DFT results

- monoclinic Fe2O(AsO4) in P2/c, no. 13: r2SCAN+U total spin moment 0.00 μB/formula unit
- tetragonal CoP2O6 in P42/mnm, no. 136: PBE (remark: another spin order may be lower) magnetic moment 3.00 μB/formula unit
- tetragonal AcNiSi3 in I-4m2, no. 119: PBEsol net moment per formula unit 0.00 μB
- tetragonal Ti3Ge2 in P4/mbm, no. 127: r²SCAN (remark: the magnetic order is undecided) total magnetic moment per formula unit 0.00 μ_B
- rhombohedral Ni7Co in R-3m, no. 166: AM05 (remark: another spin order may be lower) total spin moment 5.62 μB per formula unit
- cubic La3YO6 in Ia-3, no. 206: r²SCAN total magnetic moment per formula unit 0.00 μ_B
- rhombohedral NaLuS2 in R-3m, no. 166: HSE06 total magnetic moment 0.00 μB per formula unit
- hexagonal WMnP2Br2 in P-6m2, no. 187: PBEsol (remark: another spin order may be lower) net moment 4.90 μB/formula unit
- Pt2CoNi in C2/m: PBEsol (remark: another spin order may be lower) total spin moment 3.10 μB per formula unit
- tetragonal CuNi2Co3 in P4/mmm, no. 123: WC total spin moment per formula unit 6.28 μB
- tetragonal KCrF3 in I4/mcm, no. 140: r2SCAN+rVV10 net magnetic moment 0.00 μB/formula unit
- triclinic FeRhSb5Se in P1, no. 1: r2SCAN+rVV10 magnetic moment 0.00 μB/formula unit
- La3Au3BiSb3 in R3m: HSE06 total moment μ_tot 0.00 μB per formula unit
- monoclinic CuZrTaS5 in P21/m, no. 11: r2SCAN+rVV10 total moment μ_tot 0.00 μB per formula unit
- triclinic Li4MnVP3O12 in P1, no. 1: PBEsol+SOC (remark: another spin order may be lower) total spin moment 7.00 μB per formula unit
- Na2GeBr4 in Cmmm: r2SCAN+rVV10 net magnetic moment 0.00 μB/formula unit
- rhombohedral Co2Ni2Cu in R3m, no. 160: r²SCAN total magnetic moment per formula unit 5.00 μB
- orthorhombic TlNbOF4 in Pmna, no. 53: r2SCAN+rVV10 total moment μ_tot 0.00 μB per formula unit
- orthorhombic Ba2FeS3 in Pnma, no. 62: r2SCAN+rVV10 magnetic moment 0.00 μB/formula unit
- monoclinic Ta12B2N5 in Cm, no. 8: r²SCAN total moment μ_tot 0.00 μB per formula unit
- trigonal Ru5NiCu4 in P3m1, no. 156: r²SCAN (remark: another spin order may be lower) net moment per formula unit 2.49 μB
- La6Fe2Au in Immm: r²SCAN net moment per formula unit 0.00 μB
- HfZr2VN4 in P4mm: PBE (remark: another spin order may be lower) net magnetic moment 1.70 μB per formula unit
- orthorhombic Bi6Cr2O15 in Ccc2, no. 37: r2SCAN+rVV10 total magnetic moment 0.00 μB per formula unit